Simulation summary

ordered Cd0.2Zn0.8Se [I-4m2, tetragonal], vacant Zn site, Wyckoff position 4e at (0, 0, 0.39) | r2SCAN with HSE06 band edges (remark: further charges may be stable) | emission bandwidth at 300 K for electron capture by a center of charge -1 0.35 eV
MoW2Se6 [P-6m2, hexagonal], Re atom occupying a Mo lattice site | r2SCAN+rVV10 with HSE06 band edges | full width at half maximum of the emission band at 300 K for hole capture at charge 0 0.25 eV
ferroelectric orthorhombic zirconium oxide, Er atom occupying a Zr lattice site | r2SCAN with HSE06 band edges | emission bandwidth at 300 K for electron capture by a center of charge 0 0.63 eV
magnesium aluminium oxide spinel [Fd-3m, cubic], vacant O site | HSE (remark: further charges may be stable) | emission bandwidth at 300 K for electron capture by a center of charge +2 0.82 eV